First-principles data

At the DFT-r2SCAN level, rhombohedral cobalt monotelluride (CoTe) in No. 160 (remark: the magnetic order is undecided) shows a total magnetic moment of 0.00 μB per formula unit. At the DFT-r2SCAN level, rhombohedral Mo6NdAs2S6 in No. 148 (remark: 4f moments left out) shows a total magnetic moment of 0.00 μB per formula unit. At the r2SCAN+rVV10 level, CrThN2H in P42/mnm shows a total magnetic moment of 0.00 μB per formula unit. At the DFT-r2SCAN level, CaZrSe3 in Pnma shows a total magnetic moment of 0.00 μB per formula unit. According to DFT-r2SCAN, orthorhombic dilithium metasilicate (Li2SiO3) in No. 36 has a total magnetic moment of 0.00 μB per formula unit. According to DFT-r2SCAN, orthorhombic CdBaOS in No. 63 has a total magnetic moment of 0.00 μB per formula unit. At the DFT-r2SCAN level, rhombohedral PtMgAs6 in No. 148 shows a total magnetic moment of 0.00 μB per formula unit. At the rSCAN level, SrCaHfRuO6 in I-4 (remark: another spin order may be lower) shows a total magnetic moment of 2.0 μB per formula unit. At the DFT-r2SCAN level, Y2Nb4Al3C3 in C2/c shows a total magnetic moment of 0.69 μB per formula unit. At the HSEsol level, monoclinic In8Ag8Te15Se in No. 5 shows a total magnetic moment of 0.00 μB per formula unit. At the PBE+U level, orthorhombic CoLi2Ge2O6 in No. 43 (remark: another spin order may be lower) shows a total magnetic moment of 3.00 μB per formula unit. At the DFT (LDA) level, monoclinic Sn3VSSe7 in No. 6 (remark: another spin order may be lower) shows a total magnetic moment of 0.87 μB per formula unit. According to r2SCAN+U, monoclinic BaMo2O16P4 in No. 14 (remark: the magnetic order is undecided) has a total magnetic moment of 0.00 μB per formula unit. At the DFT-r2SCAN level, orthorhombic lithium iron(II) phosphate (LiFePO4) in No. 62 shows a total magnetic moment of 0.00 μB per formula unit. According to DFT-r2SCAN, monoclinic FeCoLiO3 in No. 5 (remark: another spin order may be lower) has a total magnetic moment of 1.00 μB per formula unit. At the DFT (LDA) level, rhombohedral ZnMnSe2 in No. 166 (remark: not the ground state) shows a total magnetic moment of 4.85 μB per formula unit. At the r2SCAN+rVV10 level, Tl2InPuBr8 in P2/m shows a total magnetic moment of 5.00 μB per formula unit. At the r2SCAN+rVV10 level, InSnSiN3 in P21 shows a total magnetic moment of 0.00 μB per formula unit. According to PBE+U, trigonal Mn6Li2KO12 in No. 147 (remark: another spin order may be lower) has a total magnetic moment of 21.0 μB per formula unit. At the DFT-r2SCAN level, monoclinic CuAgF3 in No. 14 shows a total magnetic moment of 0.00 μB per formula unit. At the r2SCAN+rVV10 level, Hg3ZnAu8O16 in C2 shows a total magnetic moment of 0.00 μB per formula unit. At the DFT-r2SCAN level, cubic In2PdLi in No. 225 shows a total magnetic moment of 0.00 μB per formula unit. According to DFT-r2SCAN, orthorhombic TcTaK2O5F in No. 65 has a total magnetic moment of 0.00 μB per formula unit. At the DFT-PBEsol level, tetragonal CuCo8 in No. 139 shows a total magnetic moment of 12.71 μB per formula unit.